[HSE06] CuNiV4O12 (C2) (remark: the magnetic order is undecided): net moment = 3.00 μB/formula unit
[r²SCAN] TaVGaC (P6₃mc, no. 186): net moment = 0.3 μB/formula unit